DFT results

Compound	Symmetry	Functional	Cell volume per atom [Å³ per atom]
ScCuOS	R-3m	MACE-MPA-0 (machine-learned potential)	13.8